Simulation summary

CoZr2S4 (cobalt zirconium sulfide) in Cm, #8, (100) facet, terminated by 4 S, with 4 Zr, 4 S and Co beneath, from the bulk band edges
functional: HSE06 hybrid DFT
surface electron affinity: 5.4 eV

RbSm3F10 (rubidium samarium fluoride) in Fm-3m, #225, (110) facet, terminated by F (out of 5 F), with 2 F, 2 Sm, 4 F (out of 5 F) and Rb2Sm2F6 beneath, from the bulk band edges
functional: HSE06 hybrid DFT
remark: 4f levels left out
surface electron affinity: -0.1 eV

Gd2Si2O7 (gadolinium disilicate) in P21/c, #14, (001) facet, O-terminated, with O and GdO2 beneath, from the bulk band edges
functional: r2SCAN meta-GGA
surface electron affinity: 2.3 eV

KMnF4·H2O(101) slab in C2/c, #15, K-terminated, with FH beneath, from the bulk band edges
functional: HSE06 hybrid DFT
surface electron affinity: 3.4 eV

Mg2C3 (dimagnesium tricarbide) in C2/m, #12, (010) facet, film thickness 7.0 Å
functional: HSE03
surface electron affinity: 2.3 eV

Ag2MgFeF7 weberite(013) slab, terminated by 2 F, with 2 F and AgMg2Fe beneath, from the bulk band edges
functional: r2SCAN+U
surface electron affinity: 4.6 eV

As2 S2 Se1(100) slab in P21/c, #14, S-terminated, with As beneath, from the bulk band edges
functional: r2SCAN+rVV10
surface electron affinity: 4.3 eV

magnesium metagermanate ilmenite(01-12) slab, O-terminated, with O and Mg beneath, from the bulk band edges
functional: r2SCAN meta-GGA
surface electron affinity: 2.4 eV

Cu2 Hg1 Se4 Si1(112) slab in I-42m, #121, terminated by 2 Se, with Se beneath, from the bulk band edges
functional: r2SCAN meta-GGA
surface electron affinity: 5.0 eV

Ba2 Br1 H3(10-10) slab in P-3m1, #164, terminated by a half layer of HBr, with BaH beneath, from the bulk band edges
functional: r2SCAN meta-GGA
surface electron affinity: 1.8 eV

InAlN2 (indium aluminum nitride) in Pna21, #33, (110) facet, In-terminated, with N beneath, from the bulk band edges
functional: r2SCAN meta-GGA
surface electron affinity: 3.7 eV

Ca3CuIrO6 (calcium copper iridium oxide) in C2/c, #15, (010) facet, Ca2O2-terminated, with Ca beneath, from the bulk band edges
functional: r2SCAN meta-GGA
surface electron affinity: 2.8 eV

Ca2ScWO6 (calcium scandium tungsten oxide) in P21/c, #14, (001) facet, terminated by 2 O, with ScW beneath, from the bulk band edges
functional: r2SCAN+U
surface electron affinity: 2.8 eV

SrCaCoF7 (strontium calcium cobalt fluoride) in Pnma, #62, (010) facet, F-terminated, with F and SrCaCoF3 beneath, from the bulk band edges
functional: r2SCAN+U
surface electron affinity: 6.1 eV

Zn2WO4 (zinc tungsten oxide) in C2/c, #15, (24-1) facet, terminated by a half layer of O, with Zn, ZnWO2, a half layer of O and 2 O beneath, from the bulk band edges
functional: HSE06 hybrid DFT
surface electron affinity: 4.0 eV

O6 P2 Pt1(101) slab in Pmna, #53, terminated by a half layer of O, with O and P beneath, from the bulk band edges
functional: r2SCAN meta-GGA
surface electron affinity: 5.2 eV

MnGe4Se5, (100) film, about 9 Å thick
functional: GGA-PBEsol
electron affinity: 3.8 eV

BiRhS (bismuth rhodium sulfide) in P213, #198, (210) facet, Rh-terminated, with Bi2S2 beneath, from the bulk band edges
functional: HSE06 hybrid DFT
surface electron affinity: 4.1 eV

orthorhombic perovskite barium hafnium sulfide(001) slab, film thickness 3.5 Å
functional: GGA-PBEsol
surface electron affinity: 4.1 eV

MgAl2O4 (magnesium aluminium oxide) in P3m1, #156, (11-20) facet, terminated by a half layer of AlO2, with MgAlO2 beneath, from the bulk band edges
functional: r2SCAN meta-GGA
surface electron affinity: 1.0 eV

Al2 Ba1 N4 O4 Si3(110) slab in Cmc21, #36, Ba-terminated, with N beneath, from the bulk band edges
functional: HSE06 hybrid DFT
surface electron affinity: 0.5 eV

Ag2 Ga1 In1 Se2 Te2(110) slab in C2, #5, Se-terminated, with In beneath, from the bulk band edges
functional: HSE06 hybrid DFT
surface electron affinity: 4.7 eV

TlAgS (thallium silver sulfide) in Pnma, #62, (100) facet, terminated by a half layer of Tl, with S beneath, from the bulk band edges
functional: HSE06 hybrid DFT
surface electron affinity: 3.1 eV

SrGa2O4 (strontium gallate) in P21/c, #14, (100) facet, terminated by a half layer of O, with a half layer of Sr, a half layer of O and O beneath, from the bulk band edges
functional: HSE06 hybrid DFT
surface electron affinity: 1.8 eV